Calculated properties

PBEsol+DMFT gives Ru5Ir4 [I4/mmm] a largest long-lived d-shell local moment in the paramagnetic state of 0.113 μB, a largest instantaneous d-shell magnetic moment of 1.580 μB and a ratio of the quasiparticle effective mass to the band mass of 1.118.

PBEsol+DMFT gives a Te-on-S substitution (Te(S)) (next to 1 Ta and 2 V) in Ta2WVS8 [Pmm2] (1 in every 16 substituted) a largest long-lived d-shell local moment in the paramagnetic state of 0.874 μB and a largest instantaneous d-shell magnetic moment of 1.964 μB.

PBEsol+DMFT predicts that TiW [Cmmm] has a largest long-lived d-shell local moment in the paramagnetic state of 0.222 μB, a largest instantaneous d-shell magnetic moment of 1.628 μB and a ratio of the quasiparticle effective mass to the band mass of 1.146.

PBEsol+DMFT gives Zr3PtNiCuAl3 [P-6] a largest long-lived d-shell local moment in the paramagnetic state of 0.000 μB, a largest instantaneous d-shell magnetic moment of 0.999 μB and a ratio of the quasiparticle effective mass to the band mass of 1.016.

PBEsol+DMFT predicts that CoPd5 [P-6m2] (-0.8% equibiaxial strain in (0001)) has a largest long-lived d-shell local moment in the paramagnetic state of 1.833 μB and a largest instantaneous d-shell magnetic moment of 2.027 μB.

PBEsol+DMFT gives CrFe5Zn2 [I4/mmm] a largest long-lived d-shell local moment in the paramagnetic state of 1.028 μB, a largest instantaneous d-shell magnetic moment of 2.024 μB and a ratio of the quasiparticle effective mass to the band mass of 2.386.

PBEsol+DMFT predicts that KTiF2Cl2 [P4/mmm] has a largest long-lived d-shell local moment in the paramagnetic state of 0.980 μB and a largest instantaneous d-shell magnetic moment of 1.259 μB.

PBEsol+DMFT predicts that La3RhZn3Ge2 [P-62m] has a largest long-lived d-shell local moment in the paramagnetic state of 0.000 μB, a largest instantaneous d-shell magnetic moment of 1.139 μB and a ratio of the quasiparticle effective mass to the band mass of 1.010.